{"formula": "Sr2FeTeO6", "sg": "P-1", "xc": "r2SCAN+U", "electron density of states mass [m_e]": 0.43, "effective density of conduction states at 300 K [per cm³]": 7.1e+18, "distance to the next conduction band of its spin [eV]": 1.16, "hole mass [m_e]": 5.7, "hole density of states mass [m_e]": 5.2, "effective density of valence states at 300 K [per cm³]": 2.9e+20}
{"formula": "MnTi2GeO6", "sg": "R3", "xc": "r2SCAN+U", "electron density of states mass [m_e]": 19, "effective density of conduction states at 300 K [per cm³]": 2.2e+21, "distance to the next conduction band of its spin [eV]": 0.01, "hole mass [m_e]": 2.1, "hole density of states mass [m_e]": 2.4, "effective density of valence states at 300 K [per cm³]": 9.6e+19}
{"formula": "Ag2TiF7", "sg": "C2/c", "xc": "DFT (r2SCAN)", "electron density of states mass [m_e]": 19, "effective density of conduction states at 300 K [per cm³]": 2.1e+21, "distance to the next conduction band of its spin [eV]": 2.52, "hole mass [m_e]": 5.1, "hole density of states mass [m_e]": 6.4, "effective density of valence states at 300 K [per cm³]": 4e+20}
{"formula": "RbNaAgCl3", "sg": "P2_1/m", "xc": "r2SCAN+rVV10", "electron density of states mass [m_e]": 0.61, "effective density of conduction states at 300 K [per cm³]": 1.2e+19, "distance to the next conduction band [eV]": 2.23, "hole mass [m_e]": 3.8, "hole density of states mass [m_e]": 6.1, "effective density of valence states at 300 K [per cm³]": 3.8e+20}
{"formula": "C4H10N14O3", "sg": "P-1", "xc": "r2SCAN+rVV10", "electron density of states mass [m_e]": 6.3, "effective density of conduction states at 300 K [per cm³]": 4e+20, "distance to the next conduction band [eV]": 0.08, "hole mass [m_e]": 6.6, "hole density of states mass [m_e]": 8.4, "effective density of valence states at 300 K [per cm³]": 6.1e+20}
{"formula": "LaCO", "sg": "C2/m", "xc": "DFT (r2SCAN)", "electron density of states mass [m_e]": 3.9, "effective density of conduction states at 300 K [per cm³]": 1.9e+20, "distance to the next conduction band [eV]": 0.73, "hole mass [m_e]": 2.0, "hole density of states mass [m_e]": 3.9, "effective density of valence states at 300 K [per cm³]": 1.9e+20}
{"formula": "In2Nb6VCl18", "sg": "R-3", "xc": "r2SCAN+U", "electron density of states mass [m_e]": 14, "effective density of conduction states at 300 K [per cm³]": 1.4e+21, "distance to the next conduction band of its spin [eV]": 0.00, "distance to the conduction bottom of the other spin [eV]": 0.00, "hole mass [m_e]": 0.77, "hole density of states mass [m_e]": 0.71}
{"formula": "C16H18Cl2N2O10Pd", "sg": "P-1", "xc": "r2SCAN+rVV10", "electron density of states mass [m_e]": 5.0, "effective density of conduction states at 300 K [per cm³]": 2.8e+20, "distance to the next conduction band [eV]": 0.00, "hole mass [m_e]": 4.5, "hole density of states mass [m_e]": 6.3, "effective density of valence states at 300 K [per cm³]": 4e+20}
{"formula": "K2TlPuO6", "sg": "Fm-3m", "xc": "DFT (r2SCAN)", "electron density of states mass [m_e]": 2.0, "effective density of conduction states at 300 K [per cm³]": 6.9e+19, "distance to the next conduction band of its spin [eV]": 0.21, "hole mass [m_e]": 1.6, "hole density of states mass [m_e]": 3.6, "effective density of valence states at 300 K [per cm³]": 1.7e+20}
{"formula": "RbZnIBr2", "sg": "P2_1/m", "xc": "r2SCAN+rVV10", "electron density of states mass [m_e]": 0.39, "effective density of conduction states at 300 K [per cm³]": 6.2e+18, "distance to the next conduction band [eV]": 0.21, "hole mass [m_e]": 3.4, "hole density of states mass [m_e]": 8.3, "effective density of valence states at 300 K [per cm³]": 6e+20}
{"formula": "CsRbVS3", "sg": "C2/m", "xc": "r2SCAN+rVV10", "electron density of states mass [m_e]": 3.5, "effective density of conduction states at 300 K [per cm³]": 1.6e+20, "distance to the next conduction band [eV]": 0.39, "hole mass [m_e]": 4.7, "hole density of states mass [m_e]": 8.9, "effective density of valence states at 300 K [per cm³]": 6.7e+20}
{"formula": "wurtzite zinc monoselenide", "sg": "P6_3mc", "xc": "DFT (r2SCAN)", "electron density of states mass [m_e]": 0.13, "effective density of conduction states at 300 K [per cm³]": 1.2e+18, "distance to the next conduction band [eV]": 0.85, "hole mass [m_e]": 0.96, "hole density of states mass [m_e]": 1.5, "effective density of valence states at 300 K [per cm³]": 4.7e+19, "observed": "ZnSe (F-43m): hole mass 0.6 m_e (density-of-states)"}
{"formula": "Li5PaSe5", "sg": "C2/m", "xc": "DFT (r2SCAN)", "electron density of states mass [m_e]": 17, "effective density of conduction states at 300 K [per cm³]": 1.7e+21, "distance to the next conduction band [eV]": 0.00, "hole mass [m_e]": 0.94, "hole density of states mass [m_e]": 4.1, "effective density of valence states at 300 K [per cm³]": 2.1e+20}
{"formula": "NaLiTeF6", "sg": "P4_2nm", "xc": "DFT (r2SCAN)", "electron density of states mass [m_e]": 13, "effective density of conduction states at 300 K [per cm³]": 1.2e+21, "distance to the next conduction band [eV]": 0.00, "hole mass [m_e]": 6.2, "hole density of states mass [m_e]": 23, "effective density of valence states at 300 K [per cm³]": 2.9e+21}
{"formula": "C22H24N2O18", "sg": "P-1", "xc": "r2SCAN+rVV10", "electron density of states mass [m_e]": 6.6, "effective density of conduction states at 300 K [per cm³]": 4.2e+20, "distance to the next conduction band [eV]": 0.19, "hole mass [m_e]": 48, "hole density of states mass [m_e]": 18, "effective density of valence states at 300 K [per cm³]": 1.9e+21}
{"formula": "NaAl(CN2)2", "sg": "Pbcn", "xc": "DFT (r2SCAN)", "electron density of states mass [m_e]": 1.1, "effective density of conduction states at 300 K [per cm³]": 2.9e+19, "distance to the next conduction band [eV]": 0.43, "hole mass [m_e]": 2.9, "hole density of states mass [m_e]": 6.8, "effective density of valence states at 300 K [per cm³]": 4.4e+20}
{"formula": "YCl3·6H2O", "sg": "P2/c", "xc": "r2SCAN+rVV10", "electron density of states mass [m_e]": 0.49, "effective density of conduction states at 300 K [per cm³]": 8.7e+18, "distance to the next conduction band [eV]": 0.43, "hole mass [m_e]": 13, "hole density of states mass [m_e]": 16, "effective density of valence states at 300 K [per cm³]": 1.5e+21}
{"formula": "TlLaTeS", "sg": "R-3m", "xc": "r2SCAN+rVV10", "electron density of states mass [m_e]": 4.5, "effective density of conduction states at 300 K [per cm³]": 2.4e+20, "distance to the next conduction band [eV]": 0.38, "hole mass [m_e]": 0.56, "hole density of states mass [m_e]": 0.51, "effective density of valence states at 300 K [per cm³]": 9.2e+18}
{"formula": "Mg2NiWO6", "sg": "P2_1/c", "xc": "r2SCAN+U", "electron density of states mass [m_e]": 6.5, "effective density of conduction states at 300 K [per cm³]": 4.1e+20, "distance to the next conduction band of its spin [eV]": 0.00, "hole mass [m_e]": 4.0, "hole density of states mass [m_e]": 6.2, "effective density of valence states at 300 K [per cm³]": 3.8e+20}
{"formula": "Cs2LiVO4", "sg": "Cmc2_1", "xc": "DFT (r2SCAN)", "electron density of states mass [m_e]": 9.0, "effective density of conduction states at 300 K [per cm³]": 6.7e+20, "distance to the next conduction band [eV]": 0.00, "hole mass [m_e]": 7.4, "hole density of states mass [m_e]": 13, "effective density of valence states at 300 K [per cm³]": 1.1e+21}
{"formula": "Na4P2Se6", "sg": "C2/m", "xc": "r2SCAN+rVV10", "electron density of states mass [m_e]": 0.64, "effective density of conduction states at 300 K [per cm³]": 1.3e+19, "distance to the next conduction band [eV]": 0.68, "hole mass [m_e]": 1.3, "hole density of states mass [m_e]": 2.3, "effective density of valence states at 300 K [per cm³]": 8.6e+19}
{"formula": "SrMgMn(PO4)2", "sg": "P-1", "xc": "r2SCAN+U", "electron density of states mass [m_e]": 0.49, "effective density of conduction states at 300 K [per cm³]": 8.6e+18, "distance to the next conduction band of its spin [eV]": 0.70, "hole density of states mass [m_e]": 17, "effective density of valence states at 300 K [per cm³]": 1.7e+21, "distance to the next valence band of its spin [eV]": 0.05}
{"formula": "ordered Hg0.5Zn0.5Se2C2N2", "sg": "I-4", "xc": "DFT (r2SCAN)", "electron density of states mass [m_e]": 1.6, "effective density of conduction states at 300 K [per cm³]": 5e+19, "distance to the next conduction band [eV]": 1.57, "hole mass [m_e]": 4.8, "hole density of states mass [m_e]": 8.7, "effective density of valence states at 300 K [per cm³]": 6.4e+20}
{"formula": "InBO3", "sg": "Pnma", "xc": "DFT (r2SCAN)", "electron density of states mass [m_e]": 0.44, "effective density of conduction states at 300 K [per cm³]": 7.4e+18, "distance to the next conduction band [eV]": 2.36, "hole mass [m_e]": 5.3, "hole density of states mass [m_e]": 9.9, "effective density of valence states at 300 K [per cm³]": 7.8e+20}